DFT results

GaN, vacancy-hydrogen pair (V_N–H_i) / HSE (remark: the atom fills the vacancy) / metastable (+2/+1) CTL above the VBM: 2.51 eV / metastable (+2/+1) CTL below the CBM: 0.68 eV